Simulation summary

In experiments on OsS2 (Pa-3), the formation enthalpy is -145 kJ/mol (cubic, 298 K). r²SCAN predicts that pyrite-type osmium disulfide has a formation energy from the elements of -0.50 eV per atom. GGA-PBEsol gives inverse Heusler CoFe2Ge a n at 589 nm of 2.868, a n at 193 nm of 1.952 and an imaginary part of the refractive index at 193 nm of 1.862. r2SCAN, with independent particles gives Ta2HfSc6C6N3 (C2/m, no. 12) an Im(ñ) of the film at 248 nm of 1.56 and an index of refraction of the film at 248 nm of 2.60. GGA-PBEsol gives Hf3NbPt4Ge4 (Pm) an atomic volume of 16.3 A^3/atom. GFN1-xTB (tight binding) predicts that α-titanium ((10-10) in-plane biaxial strain of +1.5%) has a strain energy of 7.619 meV atom⁻¹ and an average in-plane stress (tensile positive) of 3.390 GPa. GGA-PBEsol gives the yttrium scandium indium nitride YSc2InN (P4/mmm, no. 123) a formation energy from the elements of -1.18 eV per atom. r²SCAN gives TaNiRhPt (I-4m2) a N(E_F) including spin-orbit coupling of 0.71 per eV per atom and a spin-orbit-corrected cohesive energy E_coh of 6.22 eV per atom. LDA (VWN) predicts that In4La4SeS (C2/m, no. 12) has a computed band-gap energy of 0.00 eV. r2SCAN+rVV10 gives HfSe2Cl12 (Fdd2) a formation energy from the elements of -1.08 eV per atom. r2SCAN + SOC gives 87R-silicon carbide a spin splitting of the valence band of 0.00 meV and a conduction-band spin splitting Δ_c of 0.00 meV. In the lab, AgNO3 (Pbca) shows a formation enthalpy of -124.4 kJ/mol (298 K). LDA predicts that silver(I) nitrate (P21212, no. 18) (remark: doubtful: it includes the strain energy of another functional's geometry) has a formation energy from the elements of -0.47 eV per atom. r2SCAN+D3(BJ) predicts that Ca2In2S5 (P-3m1) (+1.6% biaxial strain in the (0001) plane) has a lowest q = 0 optical phonon frequency ν_opt (minus sign if imaginary) of 33.52 cm⁻¹. r2SCAN with HSE06 band edges predicts that a V_Ti center in bismuth pyrotitanate (C2/m, no. 12) (at the chemical potential limit most favorable to the defect) (remark: further charges may be stable) has a ΔH_f (E_F = E_VBM + E_g/2) of 2.21 eV. r²SCAN predicts that ordered Ga0.75Al0.25P (I-42m, no. 121) has a conduction-band density-of-states effective mass of 1.3 m_0, an electron effective density of states (Nc) at 300 K of 3.5e+19 per cm³, an energy difference between the first and second conduction bands of 0.00 eV, a hole mass of 0.46 m_0, a hole density-of-states effective mass of 1.5 m_0 and a hole effective density of states (Nv) at 300 K of 4.6e+19 per cm³. SCAN gives the strontium ruthenium sulfide Sr2RuS4 (I4/mmm, no. 139) a computed band-gap energy of 0.00 eV. r2SCAN + SOC gives In2ZnGeN4 (I-42m, no. 121) a spin splitting of the valence band of 0.00 meV and a conduction-band spin splitting Δ_c of 0.00 meV.